DFT results

[r2SCAN] ordered Ge₀.₅Si₀.₅O₂ in Cmcm: density = 4.53 g/cm³, cohesive energy = 5.57 eV/atom